formula & symmetry & system & experiment & method & remark & result \\
\hline
Nb$_{2}$MoO$_{8}$ & P1 & nitrogen dopant on an oxygen site, Wyckoff position 1a at (0.24, 0.58, 0.63), chemical potentials most favourable to the defect & - & r²SCAN with HSE06 band edges & further charges may be stable & defect formation energy at the valence band maximum (q = +2) 1.41 eV; defect formation energy at the valence band maximum (q = +1) 3.14 eV; defect formation energy at the valence band maximum (q = 0) 4.61 eV; defect formation energy at the valence band maximum (q = -1) 5.88 eV \\
Cu4In3AlSe8 & P1 & - & - & DFT (r2SCAN) & - & crystallographic density D$_{x}$ 5.48 g cm⁻³; decomposition energy ΔE$_{d}$ (compound minus competing phases) 3 meV per atom; cohesive energy (E$_{coh}$) 3.52 eV/atom \\
Ba2SrSi6 & P6/mmm & - & - & DFT (r2SCAN) & - & R(450 nm) 31 %; R(550 nm) 40 %; R(633 nm) 58 %; R(650 nm) 59 % \\
Sr$_{2}$In$_{3}$Bi$_{3}$ & Pmmm & - & - & r²SCAN+rVV10 & - & electric field gradient V$_{zz}$ at Sr 0.96 ×10²¹ V/m²; EFG asymmetry parameter η at the Sr site 0.61; unsigned quadrupole coupling constant (QCC) of Sr 7.09 MHz; highest-frequency Sr NQR line 1.15 MHz \\
Ba$_{3}$CaNb$_{2}$O$_{9}$ & P$\bar{3}$m1 & hole carriers & - & HSE06 with spin–orbit coupling & - & highest power factor normalised by the relaxation time at 300 K 33 ×10¹⁰ W/(m K² s); highest power factor normalised by the relaxation time at 600 K 49 ×10¹⁰ W/(m K² s); highest power factor normalised by the relaxation time at 900 K 57 ×10¹⁰ W/(m K² s) \\
ScAuIn & P63/mmc & (11-20) surface, 9.5 Å film & - & DFT (r2SCAN) & - & WF 4.19 eV \\
LiIn2Bi & P4/mmm & - & - & DFT (r2SCAN) & - & crystallographic density D$_{x}$ 7.35 g cm⁻³; cohesive energy (E$_{coh}$) 2.34 eV/atom; DOS at the Fermi level 0.409 per eV per atom \\
CaGa$_{5}$O$_{8}$ & F$\bar{4}$3m & - & - & DFT (r2SCAN) & - & volume per atom 11.3 Å³/atom \\
NaMgAuTe$_{2}$ & P2/c & - & - & r²SCAN+rVV10 shifted to the HSE06 gap & - & calculated onset–gap separation (E$_{onset}$ − E$_{gap}$) 0.68 eV; optical absorption edge at 10 μm⁻¹ (direct transitions only) 3.01 eV; 589 nm absorption coefficient due to k-conserving transitions 0.44 per μm; ideal solar cell efficiency η (thickness L = 0.5 μm, direct absorption) 12.7 % \\
La$_{5}$Zn$_{3}$ & P4/mmm & - & - & DFT (r2SCAN) & metallic, and in good metals electrons carry most of the heat & bulk modulus divided by modulus of rigidity 1.57; longitudinal sound velocity 3.31 km s⁻¹; transverse speed of sound 1.94 km s⁻¹; Debye sound velocity v$_{D}$ 2.15 km s⁻¹; θ$_{D}$ 208 K; glass limit of κ$_{lat}$ 0.42 W/m·K \\
SrCa$_{2}$P$_{2}$ & P$\bar{3}$m1 & phosphorus vacancy & - & r²SCAN+rVV10 with HSE06 band edges & further charges may be stable & unpaired electron number in the q = +2 state 1; unpaired electron number in the q = +1 state 0.00 \\
Cu(100) deposited on Ba$_{2}$MgWO$_{6}$(100) & - & - & - & r²SCAN+rVV10 & - & shortest distance across the interface 2.08 angstrom; interface dipole potential 0.963 eV \\
Cu3Au-type MnNi$_{3}$ & - & -1.6% biaxial strain parallel to (001) & unstrained MnNi3 (Pm-3m): ordered moment = 3.2 μB (for Mn, ordered alloy) & DFT (LDA) & - & N(E) within ~0.2 eV of E$_{F}$ 1.349 states/eV per atom; mean Fermi velocity ⟨v$_{F}$⟩ 2.081 10⁵ m/s; near-E$_{F}$ spin polarization 20.71 %; maximum local spin moment 2.853 Bohr magnetons \\
Sr2Mn(BO3)2 & C2/m & at 600 K & - & r²SCAN+U & - & a-axis lattice thermal conductivity of a single 100 nm grain 1.7 W/m·K; phonon thermal conductivity in the b direction inside one 100 nm grain 1.6 W/m·K; c-axis κ$_{ph}$ within one 100 nm crystallite 1.5 W/m·K \\
Ca$_{11}$Al$_{14}$O$_{32}$ & C2 & - & - & DFT (r2SCAN) & - & hull distance 14 meV per atom; cohesive energy (E$_{coh}$) 6.18 eV/atom; crystallographic density D$_{x}$ 2.56 g cm⁻³ \\
PbMnO(BO$_{3}$) & Pnma & - & - & r²SCAN+U & - & Curie temperature 73 K; T$_{MF}$ 131 K; θ$_{CW}$ 131 K; bandwidth of the spin-wave dispersion 35 meV; spin wave stiffness D 39 meV Å²; exchange stiffness constant 0.71 pJ/m \\
RbErS$_{2}$(0001) with a MgO(100) overlayer & - & - & - & r²SCAN+rVV10 with HSE06 band edges & 4f levels left out & E$_{v}$(MgO) - E$_{v}$(RbErS$_{2}$) -3.97 eV; E$_{c}$(MgO) - E$_{c}$(RbErS$_{2}$) -0.443 eV \\
ScTaB$_{4}$ & Immm & - & - & DFT (r2SCAN) & - & partial DOS of Sc 3d states at E$_{F}$ per eV and Sc atom 0.17; partial DOS of Ta 5d states at E$_{F}$ per eV and Ta atom 0.32; partial DOS of B 2p states at E$_{F}$ per eV and B atom 0.043 \\
Na$_{3}$Ca$_{2}$NbS$_{6}$ & C2/m & - & - & DFT (r2SCAN) & - & calculated energy band gap 1.38 eV \\
TlSeO2F & P21/m & - & - & r²SCAN+rVV10 & - & E$_{form}$ -1.21 eV/atom \\
Rb$_{6}$MgO$_{4}$ & P6$_{3}$mc & - & - & DFT (r2SCAN) & - & hole effective mass in the ab plane 4.3 m₀; c-axis hole mass m$_{h}$,c 3.0 m₀ \\
CaCd$_{2}$As$_{2}$ & P$\bar{3}$m1 & conduction-band electrons & - & r²SCAN with spin–orbit coupling & The undoped crystal's own electrons and holes change the coefficient by 10 μV/K or more up to 10¹⁸ per cm³ at 900 K, and the second set's often at heavier doping and lower temperature too. Those values hang on the gap, and on giving electrons and holes the same relaxation time. r2SCAN usually makes a gap too narrow. HSE06 gives these bands a gap of 0.87 eV & Seebeck coefficient (1e+18 cm⁻³ doping, 300 K) -205 μV/K; Seebeck coefficient (1e+19 cm⁻³ doping, 300 K) -87 μV/K; Seebeck coefficient (1e+20 cm⁻³ doping, 300 K) -45 μV/K \\
beta-Na$_{2}$CuP$_{2}$O$_{7}$ & - & - & - & DFT (r2SCAN) & - & Na rms displacement from equilibrium along a, ⟨u_a²⟩^(1/2), at 298 K 0.130 angstrom; rms displacement u$_{rms}$ of Na along [010] at T = 298 K 0.109 angstrom; 298 K rms displacement ⟨u_c²⟩^(1/2) of sodium atoms 0.115 angstrom; Cu rms displacement from equilibrium along a, ⟨u_a²⟩^(1/2), at 298 K 0.095 angstrom; rms displacement u$_{rms}$ of Cu along [010] at T = 298 K 0.109 angstrom; 298 K rms displacement ⟨u_c²⟩^(1/2) of copper atoms 0.102 angstrom \\
Zr$_{2}$CoH$_{5}$ & P4/ncc & - & - & DFT (r2SCAN) & - & minimum cobalt–hydrogen bond distance d$_{min}$ 1.62 angstrom; minimum zirconium–hydrogen bond distance d$_{min}$ 2.05 angstrom; distance between nearest hydrogen atoms 2.08 angstrom \\